Calculated properties

Within SevenNet-l3i5 (machine-learned potential), CsRbTiCl6 (cesium rubidium titanium chloride) (space group F-43m) is found to have a unit-cell volume of 1133 Å³ and a number of formula units Z of 4.
Sr3HfNb2O9 (strontium hafnium niobium oxide) (space group P4/mmm) was studied in r²SCAN, where its unit-cell volume equals 200.9 Å³, its number of atoms in the cell equals 15 and its volume per atom equals 13.40 Å³.
Cs3ClBr2 (space group P-3m1) was studied in GGA-PBEsol, where its unit-cell volume equals 267.7 Å³, its number of atoms in the cell equals 6 and its volume per atom equals 44.62 Å³.
WMoSe4 (tungsten molybdenum selenide) (space group P-6m2) was studied in r²SCAN+rVV10, where its unit-cell volume (6 atoms) equals 124.4 Å³.
Within r²SCAN+U, BaFeTaO5 (barium iron tantalum oxide) (space group P-1) is found to have a unit-cell volume (Z = 2) of 218.4 Å³ and a volume per atom of 13.65 Å³.
NbMoCSi (space group Pmm2) was studied in r²SCAN, where its unit-cell volume (8 atoms) equals 105.5 Å³.
VGe2 (space group P6222) was studied in r²SCAN, where its unit-cell volume (9 atoms) equals 130.1 Å³.
Within HSE, cubic Laves phase LaAl2 (space group Fd-3m) is found to have a unit-cell volume of 540.8 Å³, a number of formula units Z of 8 and a volume per atom of 22.53 Å³.
Within r²SCAN, cubic antiperovskite Sr3BiN is found to have a unit-cell volume (Z = 1) of 143.1 Å³ and a volume per atom of 28.62 Å³.
NbAu2 (space group P6/mmm) was studied in optB86b-vdW, where its unit-cell volume (3 atoms) equals 51.57 Å³ and its volume per atom equals 17.19 Å³.
Within PET-MAD-S 1.6+D3(BJ) (machine-learned potential), Bi5SbTe9 (space group Cm) is found to have a unit-cell volume of 1041 Å³ and a number of formula units Z of 2.
Within r²SCAN, intermetallic Li3Ag4Zn2 (space group P-3m1) is found to have a unit-cell volume of 138.4 Å³ and a number of atoms in the cell of 9.
BaHf4N6 (barium hafnium nitride) (space group P2/m) was studied in r²SCAN, where its unit-cell volume equals 166.0 Å³ and its number of formula units Z equals 1.
SrCeN2 (strontium cerium nitride) (space group R-3m) was studied in r²SCAN, where its unit-cell volume (hexagonal axes, Z = 3) equals 205.7 Å³.
Within LDA, Pt (space group P63/mmc) is found to have a unit-cell volume (4 atoms) of 59.02 Å³.
Within LDA, CsKAg2F6 (space group I422) (remark: doubtful) is found to have a unit-cell volume of 316.8 Å³ and a number of atoms in the cell of 20.
NbAsO3 (space group P21/m) was studied in r²SCAN+rVV10, where its unit-cell volume (10 atoms) equals 158.2 Å³.
Ti3CN2 (space group C2/m) was studied in r²SCAN+D3(BJ), where its unit-cell volume (Z = 4) equals 229.3 Å³.
Within GGA-PBEsol, Hf2Zr4CO2 (space group C2/m) is found to have a unit-cell volume of 281.0 Å³, a number of formula units Z of 2 and a volume per atom of 15.61 Å³.
Mg2Cd4S5Te (space group Cm) was studied in r²SCAN, where its unit-cell volume (Z = 2) equals 625.6 Å³.
HgSTe4 (space group Pmmn) was studied in r²SCAN, where its unit-cell volume equals 396.5 Å³ and its number of atoms in the cell equals 12.
Rh3Si2 (rhodium silicide) (space group P-3m1) was studied in r²SCAN, where its unit-cell volume (5 atoms) equals 68.92 Å³ and its volume per atom equals 13.78 Å³.
Within PBE+D3(BJ), ZrTiBr3Cl3 (space group P31m) is found to have a unit-cell volume (8 atoms) of 219.0 Å³.
Within MS-B86bl, ZrTi2N (zirconium titanium nitride) (space group Cmmm) is found to have a unit-cell volume of 121.8 Å³, a number of atoms in the cell of 8 and a volume per atom of 15.23 Å³.
Within HSE, Rh4As4TeSe3 (space group R3) is found to have a unit-cell volume (hexagonal axes) of 646.1 Å³ and a number of atoms in the cell of 36.
Hf3N4 (space group Fd-3m) was studied in MACE-MPA-0 (machine-learned potential), where its unit-cell volume (56 atoms) equals 735.0 Å³.
Within r²SCAN+U, 6H-CsMnF3 is found to have a unit-cell volume of 509.4 Å³, a number of atoms in the cell of 30 and a volume per atom of 16.98 Å³.
Within PET-OMAD-S (machine-learned potential), PbGe2Si5 (space group I-42m) is found to have a unit-cell volume of 361.7 Å³, a number of formula units Z of 2 and a volume per atom of 22.60 Å³.
Within GGA-PBE, GeSi3 (space group R3m) is found to have a unit-cell volume (hexagonal axes, 12 atoms) of 254.1 Å³.
Within PBE+U, Tl2VSiO5 (space group P4/nmm) is found to have a unit-cell volume (18 atoms) of 274.9 Å³.
CdZnTe2 (space group P3m1) was studied in r²SCAN, where its unit-cell volume (4 atoms) equals 127.4 Å³ and its volume per atom equals 31.84 Å³.
Within r²SCAN, intermetallic Nb3Mo (space group Fm-3m) is found to have a unit-cell volume of 276.3 Å³, a number of formula units Z of 4 and a volume per atom of 17.27 Å³.